Simulation summary

| Compound | Symmetry | Functional | Theoretical band gap with spin-orbit coupling [eV] |
|---|---|---|---|
| monoclinic NiPd2Te6 | C2/m, No. 12 | DFT-HSE06 | 0.00 |
| Hf3Ru2Cu | P4/mmm | DFT-r2SCAN | 0.00 |